Calculations on HfTaNbAu (I4/mmm) with HSE06 yield a cell volume V (16 atoms) of 297.3 Å³.

With PBE+U, we obtain for V$_{2}$AgO$_{4}$ (Pmma) a cell volume V (Z = 2) of 201.5 Å³.

Calculations on LaHgPb (P6$_{3}$mc) with r2SCAN yield a cell volume V of 175.1 Å³, a number of formula units Z of 2 and a volume per atom of 29.19 Å³.

With r2SCAN, we obtain for SrVO$_{3}$F (Pm) a cell volume V (12 atoms) of 180.7 Å³.

With r2SCAN, we obtain for NH$_{4}$Sn$_{2}$I$_{5}$ (I222) a cell volume V of 892.6 Å³, a number of atoms in the cell of 24 and a volume per atom of 37.19 Å³.

With r²SCAN+rVV10, we obtain for CsSc(SeO$_{3}$)$_{2}$ (P6$_{3}$mc) a cell volume V (20 atoms) of 338.0 Å³.

With r²SCAN+rVV10, we obtain for Na$_{2}$In$_{2}$SiS$_{6}$ (Cc) a cell volume V (44 atoms) of 1079 Å³.

With r2SCAN, we obtain for SnPt3O8 (C2/m) a cell volume V of 267.9 Å³, a number of formula units Z of 2 and a volume per atom of 11.16 Å³.

With r²SCAN+rVV10, we obtain for CdAl$_{2}$Te$_{4}$ (Pmm2) a cell volume V of 227.0 Å³ and a number of atoms in the cell of 7.

Calculations on Ba$_{5}$PtSb$_{2}$ (Pnma) with r²SCAN+rVV10 yield a cell volume V (32 atoms) of 1242 Å³.

With r2SCAN, we obtain for CSi$_{3}$ (P$\bar{6}$m2) a cell volume V of 118.5 Å³ and a number of atoms in the cell of 8.

With HSEsol, we obtain for Au$_{20}$Te$_{3}$S$_{7}$ (P1) a cell volume V of 792.6 Å³ and a number of atoms in the cell of 30.

With HSE06, we obtain for Ba$_{7}$SrNb$_{4}$V$_{4}$O$_{24}$ (I$\bar{4}$2m) a cell volume V of 1043 Å³, a number of atoms in the cell of 80 and a volume per atom of 13.04 Å³.

Calculations on CuNiGe$_{3}$O$_{8}$ (Cm) with revPBE0 yield a cell volume V (26 atoms) of 271.0 Å³.

Calculations on rutile GeO2 (P42/mnm) with r2SCAN yield a cell volume V (6 atoms) of 56.10 Å³.

Calculations on Ag$_{2}$BiTeI$_{3}$ (Cm) with r²SCAN+D4 yield a cell volume V of 517.2 Å³ and a number of formula units Z of 2.

With r²SCAN+U, we obtain for Rb$_{3}$Co$_{2}$O$_{5}$ (Cm) a cell volume V (Z = 2) of 441.8 Å³.

Calculations on TiVP$_{4}$ (Cm) with r2SCAN yield a cell volume V (Z = 2) of 173.6 Å³.

With r²SCAN+D4, we obtain for Th$_{2}$C (R$\bar{3}$m) a cell volume V (hexagonal axes) of 222.4 Å³ and a number of formula units Z of 3.

Calculations on BaHAt (P4/nmm) with PET-MAD-S 1.6 (machine-learned potential) yield a cell volume V (Z = 2) of 189.6 Å³.

Calculations on CaCo$_{3}$As$_{8}$O$_{16}$ (P2) with r²SCAN+U yield a cell volume V (28 atoms) of 416.4 Å³.

Calculations on SrCaZnSbAs (Cmc21) with r²SCAN+rVV10 yield a cell volume V of 545.6 Å³ and a number of atoms in the cell of 20.

With vdW-DF-cx, we obtain for BaPt$_{2}$Ga$_{2}$ (I4/mmm) a cell volume V of 211.9 Å³ and a number of atoms in the cell of 10.

Calculations on NaSrSnNbO6 (F-43m) with r²SCAN+rVV10 yield a cell volume V of 510.8 Å³ and a number of atoms in the cell of 40.

With PBEsol, we obtain for Ag$_{2}$SiTe$_{3}$ (Cc) a cell volume V (Z = 4) of 704.2 Å³.

Calculations on Ti$_{2}$VO$_{5}$ (Cmcm) with r²SCAN+U yield a cell volume V of 371.2 Å³, a number of atoms in the cell of 32 and a volume per atom of 11.60 Å³.

Calculations on In2AlNSb2 (I-4m2) with r²SCAN+SOC yield a cell volume V (Z = 2) of 307.5 Å³.

With r²SCAN+rVV10, we obtain for FePdSnGeS$_{4}$ (P1) a cell volume V of 185.0 Å³ and a number of atoms in the cell of 8.

With MACE-MPA-0 (machine-learned potential), we obtain for LaNiO$_{3}$ (Imma) a cell volume V of 237.9 Å³ and a number of atoms in the cell of 20.

With r²SCAN+rVV10, we obtain for KPbGaTe$_{3}$ (Cmcm) a cell volume V (24 atoms) of 829.7 Å³.

With PBEsol, we obtain for MnP-type palladium monosilicide a cell volume V of 116.4 Å³ and a number of atoms in the cell of 8.

Calculations on Ga$_{5}$AlP$_{3}$Sb$_{3}$ (P3m1) with r2SCAN yield a cell volume V (Z = 1) of 293.1 Å³.